Calculated properties

ZrTiIr (space group Imma, no. 74)
functional: r²SCAN
net moment: 0.00 μB/formula unit